Simulation summary

DFT-r2SCAN predicts that Ba2Pd4Sn3As in P-4m2 has a total DOS at the Fermi energy calculated with SOC of 0.49 per eV per atom. DFT-r2SCAN predicts that ScZrPtCu intermetallic in F-43m, cubic has a total DOS at the Fermi energy calculated with SOC of 0.73 per eV per atom and a spin-orbit-corrected cohesive energy E_coh of 5.37 eV atom⁻¹. DFT-r2SCAN predicts that lanthanum cobalt telluride (La6Co3Te) in P2_1/m, monoclinic has a total DOS at the Fermi energy calculated with SOC of 0.68 per eV per atom. DFT-r2SCAN gives VCrNiPt intermetallic in Pmmm, orthorhombic a total DOS at the Fermi energy calculated with SOC of 0.75 per eV per atom and a spin-orbit-corrected cohesive energy E_coh of 4.79 eV atom⁻¹. DFT-r2SCAN gives Ba2IrAuZn6 intermetallic in Fm-3m, cubic a total DOS at the Fermi energy calculated with SOC of 0.32 per eV per atom. DFT-r2SCAN gives BaPt2Zn3 in C2/m a total DOS at the Fermi energy calculated with SOC of 0.36 per eV per atom. DFT-r2SCAN gives Y2ZrIr4Ge3 in P-4m2 a total DOS at the Fermi energy calculated with SOC of 0.39 per eV per atom. DFT-r2SCAN predicts that Ni3Sb2Se2 in C2/m has a total DOS at the Fermi energy calculated with SOC of 0.33 per eV per atom.